Calculated properties

Task: estimate the PBE+D3 result for InGaSe2 in P-6m2.
Answer: volume of the conventional unit cell 220.3 Å³, number of formula units Z 2 and volume per atom 27.54 Å³

Q: What does EAM (force field) give for TiPd2 in I4/mmm (remark: doubtful: it relaxed to a cell whose proportions differ from the given one's by over 8%)?
A: The volume of the conventional unit cell is 97.61 Å³, the number of formula units Z is 2 and the volume per atom is 16.27 Å³.

Task: estimate the r2SCAN result for LaIr2B2C in I4/mmm.
Answer: volume of the conventional unit cell (Z = 2) 157.6 Å³

Task: estimate the r²SCAN+U result for RhMoO4 in Cmmm.
Answer: volume of the conventional unit cell (12 atoms) 130.3 Å³

Task: estimate the SevenNet-l3i5 (machine-learned potential) result for ZnGe2O5 in Cmcm.
Answer: volume of the conventional unit cell 358.2 Å³ and number of atoms in the cell 32

Q: What does SCAN give for bismuth niobate in Cmc21?
A: The volume of the conventional unit cell (24 atoms) is 342.7 Å³ and the volume per atom is 14.28 Å³.

Q: What does MACE-MPA-0 (machine-learned potential) give for Sr2BiTaO6 in Amm2?
A: The volume of the conventional unit cell (20 atoms) is 486.5 Å³ and the volume per atom is 24.33 Å³.

Task: estimate the EAM (force field) result for MgAg2Cu in I4/mmm.
Answer: volume of the conventional unit cell (8 atoms) 136.2 Å³

Q: What does r2SCAN give for BaSr2TeO6 in R-3?
A: The volume of the conventional unit cell (hexagonal axes, Z = 3) is 485.7 Å³ and the volume per atom is 16.19 Å³.

Task: estimate the r2SCAN result for YAl2N3 in P21/m.
Answer: volume of the conventional unit cell 129.5 Å³ and number of atoms in the cell 12

Task: estimate the r2SCAN result for SrMg5Au2 in Immm.
Answer: volume of the conventional unit cell 379.0 Å³, number of formula units Z 2 and volume per atom 23.69 Å³

Q: What does PBE give for ZrPtSi2 in Pmn21?
A: The volume of the conventional unit cell (Z = 2) is 127.8 Å³.